## Ag₂HgSiTe₄ (No. 82), temperature: 600, bands: hse06, carriers: electrons, doping: 19
strained cells' levels (r²SCAN, without spin-orbit coupling) results
deformation potential Ξ of the conduction band: 5.7 eV